| compound | symmetry | theory | remark | result |
|---|---|---|---|---|
| CsBiO3 | No. 227 | r²SCAN+rVV10 | - | magnetic moment per formula unit 0.00 μB |
| KCrTi2O6 | No. 10 | r²SCAN+U | the magnetic order is undecided | magnetic moment 0.00 μB/formula unit |
| Na2W2O7 | No. 36 | r²SCAN | - | magnetic moment 0.00 μB per formula unit |
| ScMn5Sn2C2 | No. 139 | GGA-PBEsol | another spin order may be lower | total spin moment 13.67 μB per formula unit |
| sillenite Bi12GeO20 | - | r²SCAN | - | net moment 0.00 μB/formula unit |
| NiP3O9 | No. 2 | r²SCAN+U | - | magnetic moment 0.00 μB per formula unit |
| Ca6Dy4As6S3 | C2/m | r²SCAN | 4f moments left out | total spin moment 0.00 μB per formula unit |
| TbPtSn | No. 189 | r²SCAN | 4f moments left out | total magnetic moment 0.00 μB per formula unit |
| Zr7Te5 | No. 12 | r²SCAN+rVV10 | - | net magnetic moment 0.00 μB per formula unit |
| Li2HfN2 | P42/nmc | r²SCAN | - | net magnetic moment 0.00 μB per formula unit |
| CsLaHf2S6 | No. 12 | r²SCAN | - | total magnetic moment 0.00 μB per formula unit |
| FeTiN2 | No. 227 | revTPSS | - | total magnetic moment 3.99 μB per formula unit |
| Mn3ScO5H | No. 12 | r²SCAN+rVV10 | - | total magnetic moment per formula unit 0.00 Bohr magnetons |
| Heusler TiMnCo2 | No. 225 | r²SCAN | - | net magnetic moment 5.01 μB per formula unit |
| SrYO(BO3) | No. 189 | r²SCAN | - | total magnetic moment 0.00 μB per formula unit |
| SbTeI | No. 156 | r²SCAN+D4 | - | total magnetic moment 0.00 μB per formula unit |
| RbI2Cl | R3m | r²SCAN+rVV10 | - | total magnetic moment 0.00 μB per formula unit |
| MnAl2Ge | Cmcm | HSE12 | other calculations of this phase find no net moment | total spin moment 1.55 μB/formula unit |
| MgZnTi2O6 | R-3 | r²SCAN | - | total magnetic moment per formula unit 0.00 μB |
| Ti3NbAu2C2 | No. 156 | r²SCAN | - | total magnetic moment 0.00 μB per formula unit |
| La4Zn5P | No. 63 | r²SCAN | the magnetic order is undecided | magnetic moment 2.03 μB/formula unit |
| NbV2Si | No. 63 | r²SCAN | - | total spin moment 0.00 μB/formula unit |
| Na3Li2Ge3 | P63/mcm | r²SCAN | - | total magnetic moment per formula unit 0.00 μB |
| Ag(BF4)F | No. 85 | r²SCAN | - | magnetic moment 0.00 μB/formula unit |
| alpha-Sr2VO4 | - | rev-vdW-DF2 | doubtful: differences from other cells or methods may come from unequal k-meshes, smearings or other settings; other calculations of this phase find no net moment | net magnetic moment 0.81 μB/formula unit |
| Y4Mg3Co2 | P2/m | r²SCAN | - | total magnetic moment per formula unit 0.00 Bohr magnetons |
| InTe2 | Pnnm | r²SCAN+rVV10 | - | total spin moment per formula unit 0.00 μB |
| Rh8FeCo | No. 65 | GGA-PBEsol | another spin order may be lower | total magnetic moment 4.26 μB per formula unit |
| BaPt(BO3)2 | No. 148 | r²SCAN+rVV10 | - | magnetic moment 0.00 μB/formula unit |
| KAg2F4 | No. 15 | r²SCAN | - | total magnetic moment per formula unit 0.00 μB |
| Zn2InSb5 | No. 8 | r²SCAN+rVV10 | - | net magnetic moment 0.00 μB/formula unit |
| Tl3Fe4F13 | No. 139 | r²SCAN | the magnetic order is undecided | total spin moment 0.00 μB per formula unit |